DFT results

Stillinger-Weber (force field) run on CdZn3S3Te (P3m1) finished: min. optical phonon freq. at Γ (imag. as negative) = 57.03 cm⁻¹
HSE06 run on Ga3InP2As2 (P3m1, trigonal), at 2 GPa finished: min. optical phonon freq. at Γ (imag. as negative) = 48.33 cm⁻¹
r²SCAN+rVV10 run on LiGeAs (R-3m, rhombohedral), constrained to the LiSnAs lattice finished: min. optical phonon freq. at Γ (imag. as negative) = 31.29 cm⁻¹
r2SCAN run on MgCd3Hg2Te6 (P3m1), +3.6% uniaxial strain along [1-100] finished: min. optical phonon freq. at Γ (imag. as negative) = 16.02 cm⁻¹
GFN1-xTB (tight binding) run on NbTi3C2N2 (Cmmm, orthorhombic) finished: min. optical phonon freq. at Γ (imag. as negative) = 72.22 cm⁻¹
r2SCAN run on CuMg2As2O8 (P-1) finished: min. optical phonon freq. at Γ (imag. as negative) = 117.5 cm⁻¹
MACE-MPA-0 (machine-learned potential) run on Zr2LaN3 (I4/mmm, tetragonal) finished: min. optical phonon freq. at Γ (imag. as negative) = -126.6 cm⁻¹
HSE06 run on RuCr4 (I4/m, tetragonal) finished: min. optical phonon freq. at Γ (imag. as negative) = 175.8 cm⁻¹
r2SCAN run on ScCu4In (F-43m), +0.8% uniaxial strain along [001] finished: min. optical phonon freq. at Γ (imag. as negative) = 107.4 cm⁻¹
MACE-MPA-0 (machine-learned potential) run on FeReB2 (Amm2, orthorhombic) finished: min. optical phonon freq. at Γ (imag. as negative) = 115.6 cm⁻¹
r2SCAN run on Y2AsN (P4/mmm, tetragonal) finished: min. optical phonon freq. at Γ (imag. as negative) = -187.2 cm⁻¹
HSE06 run on Pt3Cd2 (P-3m1) finished: min. optical phonon freq. at Γ (imag. as negative) = 39.99 cm⁻¹
r2SCAN run on AlCuMg (Imma, orthorhombic), at 15 GPa finished: min. optical phonon freq. at Γ (imag. as negative) = 125.4 cm⁻¹
SevenNet-0+D3(BJ) (machine-learned potential) run on Sr6SnGeNF (F-43m) finished: min. optical phonon freq. at Γ (imag. as negative) = -34.71 cm⁻¹
PBEsol run on ZrWO4 (Imm2, orthorhombic), constrained to the WMoO4 lattice finished: min. optical phonon freq. at Γ (imag. as negative) = -158.6 cm⁻¹
HSE06 run on FeSc2Mg3 (P4/mmm, tetragonal) finished: min. optical phonon freq. at Γ (imag. as negative) = 104.5 cm⁻¹
HISS run on kotulskite (PdTe) (P6_3/mmc, hexagonal) finished: min. optical phonon freq. at Γ (imag. as negative) = 77.12 cm⁻¹
HSE06+D3(BJ) run on C5H3ClN2O2 (P1), at 4 GPa finished: min. optical phonon freq. at Γ (imag. as negative) = 78.67 cm⁻¹
PBEsol run on ZnCdCs2P2 (P-6m2, hexagonal) finished: min. optical phonon freq. at Γ (imag. as negative) = 42.69 cm⁻¹
MACE-MPA-0 (machine-learned potential) run on NbTaSnO6 (Cm, monoclinic) finished: min. optical phonon freq. at Γ (imag. as negative) = -44.98 cm⁻¹
PBEsol run on Fe2LiIO6 (R3, rhombohedral) finished: min. optical phonon freq. at Γ (imag. as negative) = 125.7 cm⁻¹
LDA run on Y2Se3 (P-3m1, trigonal) finished: min. optical phonon freq. at Γ (imag. as negative) = 78.96 cm⁻¹, average electronic part of the relative permittivity = 9.266, polarization-averaged long-wavelength refractive index = 3.044
r2SCAN run on NiSrF6 (R-3m, rhombohedral), biaxially strained by -4.5% in the (11-20) plane finished: min. optical phonon freq. at Γ (imag. as negative) = -64.19 cm⁻¹, average electronic part of the relative permittivity = 3.107, polarization-averaged long-wavelength refractive index = 1.763
HSE06+D3(BJ) run on β-AuSe, +1.5% [001] uniaxial strain finished: min. optical phonon freq. at Γ (imag. as negative) = 55.96 cm⁻¹
rVV10 run on ZrTaSe3Te (P3m1), at 4 GPa finished: min. optical phonon freq. at Γ (imag. as negative) = 22.43 cm⁻¹
PBEsol run on VRb2Cl3F (Immm, orthorhombic) (remark: not the ground state) finished: min. optical phonon freq. at Γ (imag. as negative) = 45.57 cm⁻¹
PET-OMat-S (machine-learned potential) run on Zn4CoPtScLa (Amm2, orthorhombic) finished: min. optical phonon freq. at Γ (imag. as negative) = 66.52 cm⁻¹
PBEsol run on CoInSb (F-43m) finished: min. optical phonon freq. at Γ (imag. as negative) = 144.0 cm⁻¹, electron-phonon interaction constant lambda = 0.355, electronic mean free path ℓ at room temperature = 7.309 nm
HSE06 run on chalcopyrite CuGaTe2 (I-42d), -1.5% uniaxial strain along [110] finished: min. optical phonon freq. at Γ (imag. as negative) = 57.47 cm⁻¹
SevenNet-l3i5+D3(BJ) (machine-learned potential) run on SnAu2F8 (P-1) finished: min. optical phonon freq. at Γ (imag. as negative) = 45.90 cm⁻¹
r2SCAN run on fluorite CaF2, biaxially strained by +3% in the (110) plane finished: min. optical phonon freq. at Γ (imag. as negative) = 210.8 cm⁻¹, directionally averaged lattice thermal conductivity κL at room temperature = 6.630 W/m-K, directionally averaged lattice thermal conductivity at room temperature without isotope scattering = 6.654 W/m-K; vs experimental value: unstrained CaF2 (fluorite, Fm-3m): thermal conductivity 9.7 W/(m K) (300 K)
r²SCAN+D3(BJ) run on GeBiTe3 (R-3), on the lattice of SiBiTe3 finished: min. optical phonon freq. at Γ (imag. as negative) = 29.93 cm⁻¹